DFT (r2SCAN) gives ordered NiSi0.25Ge0.75 (P21/m) a volume of the unit cell (16 atoms) of 207.0 Å³.